Simulation summary

* Rb2Ca3Br8 (C2/m): r2SCAN+rVV10 mean electron effective mass 0.42 m_e